[r2SCAN meta-GGA] Pd2ScY3 (Immm): distance to the convex hull = 102 meV atom⁻¹, atomization energy per atom = 4.64 eV/atom, density of states at the Fermi energy = 1.25 per eV per atom, bare Sommerfeld coefficient = 17.64 mJ/(mol K²), theoretical density = 5.88 g cm⁻³